V3CrAl (C2/m, no. 12)
functional: r2SCAN meta-GGA
V_zz(Cr): -1.88 ×10²¹ V/m²
Cr quadrupolar asymmetry parameter η_Q: 0.65
magnitude of the Cr quadrupole coupling constant: 6.80 MHz
highest-frequency Cr NQR line: 3.63 MHz
V_zz(Al): 1.49 ×10²¹ V/m²
Al quadrupolar asymmetry parameter η_Q: 0.38

Na6CoBr8 (R-3m, no. 166)
functional: r2SCAN+U+rVV10
energy above the hull (EAH): 14 meV/atom
ρ_calc: 3.49 g/cm^3